DFT results

When C5H5Cl3Hf (space group P21/m) (pressure: 1.5 GPa) is calculated with r2SCANh, the calculated band gap is 4.76 eV. When the AlGaAs2 (100) [P-4m2] [zincblende (110)]/AlInAs2 (100) [P-4m2] [zincblende (110)] heterojunction is calculated with r2SCAN+rVV10 with dielectric-dependent hybrid r2SCAN band edges (remark: not checked against measurements), the band offset VBM(film) − VBM(substrate) is -0.14 eV and the band offset CBM(film) − CBM(substrate) is 0.13 eV. We ran DFT (PBEsol) on ScSnO (space group P4/nmm) and found that its shear modulus is 34 GPa and its Young's modulus is 89 GPa. We ran DFT (r2SCAN) on HfZnAl (space group P-6m2) and found that its (ρλ)_max (worst transport axis) is 28.0 ×10⁻¹⁶ Ω m². We ran DFT (r2SCAN) on CaPt2AlSi (space group I-4m2) and found that its unscreened Drude plasma frequency ħω_p is 5.95 eV, its lowest unscreened intraband plasma energy over electric-field directions is 4.18 eV, its energy of the lowest plasmon mode is 15.80 eV, its negative of the ratio of the real to the imaginary part of the permittivity at 633 nm is 1.1, its fraction of incident sunlight absorbed by an opaque specimen is 29 % and its T_vis of a 10 nm film is 34 %. When Mn2HfSe4 (space group P4122) is calculated with DFT (r2SCAN), the TC is 138 K and the magnon bandwidth W is 26 meV. We ran DFT (r2SCAN) on Zr6Ir5Pd (space group P2/m) and found that its wavelength at the reflectance minimum is 480 nm and its dip reflectivity R_dip is 39 %. We ran r2SCAN+rVV10 on C8HN4O2Rb (space group P21/c) and found that its electron band mass is 5.00 m0. When a Zr3SnO8(112) slab (space group I-42m) (O-terminated, with O and 2 O beneath, from the bulk band edges) is calculated with hybrid DFT (HSE06), the surface IP is 8.20 eV. We ran DFT (r2SCAN) on BaMg2Au3 (space group P4/mmm) (remark: doubtful) and found that its DOS within ~0.2 eV of EF is 0.404 states/eV per atom. When Sr3Cu2Ga4 (space group C2/m) is calculated with DFT (r2SCAN), the average Bader volume of Sr is 20.4 Å3, the average Bader volume of Cu is 23.8 Å3 and the average Bader volume of Ga is 27.9 Å3. When Hf2CuIn (space group I4/mmm) is calculated with DFT (r2SCAN), the mean Bader effective charge QB of Hf is 0.69 e, the mean Bader effective charge QB of Cu is -0.76 e and the mean Bader effective charge QB of In is -0.62 e. When BaMn2Ge2 (space group I4/mmm) is calculated with DFT (r2SCAN), the D_calc is 5.94 g/cm3, the formation energy ΔEcp relative to the most competing phases is -60 meV atom⁻¹, the cohesive energy is 3.74 eV per atom and the DOS at EF is 0.18 per eV per atom. When HfCrAl4 (space group Pmma) is calculated with DFT (r2SCAN), the Hf-site Vzz is 16.2 ×10²¹ V/m², the EFG asymmetry parameter η at the Hf site is 0.96, the magnitude of e²qQ/h at the Hf site is 1323 MHz, the frequency of the uppermost Hf NQR line is 255 MHz, the Cr-site Vzz is -1.06 ×10²¹ V/m² and the EFG asymmetry parameter η at the Cr site is 0.92. We ran DFT (r2SCAN) on Mg4Ir7As6 (space group Im-3m) and found that its density of states at the Fermi level is 0.35 per eV per atom. When NbN2F5 (space group Imm2) is calculated with r2SCAN and r2SCAN+rVV10 (remark: signs depend on the cell's orientation), the Pockels tensor component r23 (electronic part) is 0.29 pm/V, the Pockels tensor component r13 (electronic part) is 0.28 pm/V, the Pockels tensor component r33 (electronic part) is -0.84 pm/V, the Pockels tensor component r42 (electronic part) is 0.30 pm/V and the Pockels tensor component r51 (electronic part) is 0.30 pm/V.